Computed values

## VGa₃ [I4/mmm], Sn dopant on a Ga site (site 2 of 2), 1 in 27
HSE results
substitutional energy: 1.3 eV

## Zr₆InAl [Pm3̄], Ge dopant on an Al site, 1 in 4
r2SCAN+D3(BJ)-ATM+SOC results
substitutional energy: -0.5 eV

## Ta2WMoSe8 [P3m1], V substituting for Ta (site 2 of 2), 1 in 6
HSE06+D3(BJ) results
remark: doubtful: it includes the strain energy of another functional's geometry
substitutional energy: -0.5 eV

## Sr2Zn4InAl3 [C222], Li substituting for Zn (site 2 of 3), 1 in 12
HSE results
remark: doubtful
substitutional energy: 0.4 eV